Simulation summary

Formula  Symmetry  System  Theory  Remark  Result
1L-PtTeSe/1L-HfS2  -  -  r²SCAN+rVV10  -  interlayer binding energy 14.3 meV Å⁻²; interfacial distance 3.34 Å; interface dipole Δ -0.00556 eV
EuIrSn2  Cmcm  (010) surface, 5.5 Å film  DFT (PBEsol)  -  calculated band gap 0.0 eV
hexagonal Mg4NiPtIn2  P-6m2, hexagonal  -  r2SCAN meta-GGA  -  C11 142 GPa; C12 88.5 GPa; C13 38.9 GPa; C33 120 GPa; C44 33.9 GPa
trigonal TaWSSe3  P-3m1, trigonal  at 8 gigapascals  r²SCAN+D3(BJ)  -  density of states N(E) averaged over approximately E_F ± 0.4 eV 0.323 states/eV per atom; G_Hill 53.56 GPa; Hill-averaged Young's modulus 137.0 GPa; second-order elastic constant C11 237.1 GPa; second-order elastic constant C12 77.02 GPa; second-order elastic constant C13 40.52 GPa
monoclinic tripotassium hexafluorogallate  P21/c, monoclinic  -  r2SCAN meta-GGA  -  F 2p electron count per atom (filled states) 5.7; occupied F 2p band centre relative to the VBM -0.90 eV
trigonal Pt4Cu2Al9  P3m1, trigonal  Hg on the Al site (site 6 of 9), 1 out of 27  r2SCAN meta-GGA  -  a-axis lattice constant 4.208 Å; unit-cell parameter c 15.39 Å; mean distance between the dopant and its 11 nearest neighbours 2.857 Å; relative variation of the volume per atom 0.925 %
melt-quenched amorphous Ti13Hf11.2Al10.9O64.9  -  -  r²SCAN+rVV10  a learned potential made the glass; this method failed its lab check; its conductivities tend to be low  vibrational thermal conductivity at 100 K in the Allen–Feldman model 0.405 W/mK; vibrational thermal conductivity at 150 K in the Allen–Feldman model 0.606 W/mK; vibrational thermal conductivity at 200 K in the Allen–Feldman model 0.765 W/mK; vibrational thermal conductivity at 250 K in the Allen–Feldman model 0.883 W/mK; vibrational thermal conductivity at 400 K in the Allen–Feldman model 1.08 W/mK; vibrational thermal conductivity at 500 K in the Allen–Feldman model 1.15 W/mK
Pt (110) on ZrMo2O8 (001)  -  -  r²SCAN+rVV10  -  shortest nearest-neighbour distance across the interface 1.99 Å; interface dipole Δ -0.02 eV
tetragonal CaAg2V4O12  P4/nbm, tetragonal  -  HSE06 hybrid DFT  -  electronic part of the relative permittivity (ε_el) 4.13; refractive index 2.03; Δn 0.017; electronic zero-frequency reflectivity R(0) 0.116; electronic polarisability 32.4 Å³ per formula unit
tetragonal BaSr2GaO4F(112)  I4/mcm, tetragonal  terminated by a half layer of Ba2Sr2O2, with 2 O beneath, from the bulk band edges  HSE06 hybrid DFT  -  surface ionization energy 4.0 eV
orthorhombic GeAsTe2(101)  Pmmm, orthorhombic  GeAs-terminated, with 2 Te beneath  r²SCAN+rVV10  -  vacuum work function 4.5 eV
monoclinic V3CoIr6  P21/m, monoclinic  -  r2SCAN meta-GGA  -  Drude plasma frequency 2.94 eV; root-mean-square Fermi velocity 2.81 ×10⁵ m/s; resistivity–mean free path product (ρλ) 17.8 ×10⁻¹⁶ Ω m²; plasma frequency along the direction where it is lowest 2.55 eV; plasma frequency along the direction where it is highest 3.54 eV; product of bulk resistivity and mean free path (ρ_0λ) along the optimal axis 12.4 ×10⁻¹⁶ Ω m²
solid hydrogen peroxide (HO)  P41212  +2.4% biaxial strain in the (110) plane, other dimensions held  r²SCAN+D3(BJ)  -  lowest ω_opt(Γ) (< 0 if imaginary) 88.34 cm^-1
zircon-type scandium orthophosphate  I41/amd, tetragonal  Al on the Sc site  r²SCAN with HSE06 band edges  further charges may be stable  E_ZPL (electron capture, initial charge +1) 5.93 eV; Franck–Condon shift for electron capture at charge +1 1.20 eV; avg. phonon energy (e⁻ capture at q = +1) 82 meV; lower-bound estimate of the Huang–Rhys parameter S for electron trapping in charge state +1 14.6; classical barrier for nonradiative electron capture in the +1 charge state 4.66 eV; luminescence band maximum for radiative capture of an electron by the defect with charge +1 4.73 eV
monoclinic In2HfI2Cl4  C2/m, monoclinic  -  r²SCAN+SOC  -  r2SCAN gap with SOC 2.25 eV
orthorhombic SnPtS2Se2  Imm2, orthorhombic  -  DFT (PBEsol)  -  isotropic aggregate V_S 2.008 km/s; Debye temperature Θ_D from the average sound velocity 231.8 K
tetragonal Cs2MnF5  P4/mmm, tetragonal  -  r²SCAN+U  -  F_vib including zero-point energy at 50 K 39 meV/atom; F_vib including zero-point energy at 100 K 34 meV/atom; F_vib including zero-point energy at 200 K 13 meV/atom; F_vib including zero-point energy at 298 K -17 meV/atom; F_vib including zero-point energy at 600 K -150 meV/atom; F_vib including zero-point energy at 1000 K -385 meV/atom
trigonal HfNiAuAl  P-3m1, trigonal  Zr on the Hf site, 1 out of 8  MS-PBEl  -  density of states N(E) averaged over approximately E_F ± 0.4 eV 0.443 states/eV per atom
cubic Sc6In2C  Fm-3m, cubic  -  r2SCAN meta-GGA  -  C11 125 GPa; C12 51.9 GPa; C44 67.9 GPa
tetragonal CsRbSr2Bi2  P4mm, tetragonal  -  DFT (PBEsol)  -  E_form -0.7 eV atom⁻¹
tetragonal In4P2AsSb  I-4, tetragonal  Se on the P site (site 1 of 2), 1 out of 10  HSE06 hybrid DFT  -  calculated largest spacing between adjacent energy levels near the Fermi level 0.576 eV; calculated ε(lowest unoccupied) − ε(highest occupied) 0.000 eV
triclinic CsHIF7  P-1, triclinic  neutral vacancy on the H sublattice, H-rich limit  r2SCAN meta-GGA  -  defect formation enthalpy ΔH_f 3.7 eV
Mn3Fe6Ni4Pd2  P-1  -  r2SCAN meta-GGA  doubtful  E_form 0.0 eV atom⁻¹
Cs3BaMn2F9  P-3m1  -  r²SCAN+U  -  net magnetic moment μ 0.0 Bohr magnetons per atom
cubic NiPtZn2  Fm-3m, cubic  -  r2SCAN meta-GGA  -  atomic volume 13 Å³/atom
monoclinic AuSn3P  P21/m, monoclinic  -  r²SCAN+rVV10  -  principal EFG component V_zz at the P site 2.49 ×10²¹ V/m²; electric field gradient asymmetry η at the phosphorus nucleus 0.51
monoclinic BaSr2F7  C2/m, monoclinic  -  r2SCAN meta-GGA  -  E_form -3.7 eV atom⁻¹
Ti3GeN2  P63/mmc  (10-10) surface  r2SCAN meta-GGA  -  vacuum work function 3.3 eV
rhombohedral Mg2NbMoO6  R3, rhombohedral  at T = 600 K  r²SCAN+U  -  lattice thermal conductivity 4.3 W/mK; phonon thermal conductivity of the isotopically pure crystal 4.3 W/mK; lattice thermal conductivity including grain-boundary scattering (100 nm grains) 3.4 W/mK; lattice thermal diffusivity 1.2 mm²/s; constant-volume volumetric heat capacity ρc_v 3.46 MJ/(m³ K); anharmonic phonon linewidth as a percentage of phonon frequency (weighted by heat capacity) 4.2
tetragonal AgGaSiS4  I-4, tetragonal  at T = 300 K  r2SCAN meta-GGA  -  lattice thermal conductivity 2.8 W/mK; phonon thermal conductivity of the isotopically pure crystal 2.8 W/mK; lattice thermal conductivity including grain-boundary scattering (100 nm grains) 1.6 W/mK; lattice thermal diffusivity 1.7 mm²/s; constant-volume volumetric heat capacity ρc_v 1.62 MJ/(m³ K); anharmonic phonon linewidth as a percentage of phonon frequency (weighted by heat capacity) 2.4
orthorhombic Ti8FeSi2  Immm, orthorhombic  -  r2SCAN meta-GGA  -  Drude plasma frequency 1.77 eV; root-mean-square Fermi velocity 1.53 ×10⁵ m/s; resistivity–mean free path product (ρλ) 27.5 ×10⁻¹⁶ Ω m²; plasma frequency along the direction where it is lowest 1.35 eV; plasma frequency along the direction where it is highest 2.00 eV; product of bulk resistivity and mean free path (ρ_0λ) along the optimal axis 21.7 ×10⁻¹⁶ Ω m²
triclinic C28H16N4O2S2  P-1, triclinic  -  r²SCAN+rVV10  -  electron effective mass along a direction 6° from [110] 0.63 mₑ; electron effective mass along a direction 4° from [1−10] 1.4 mₑ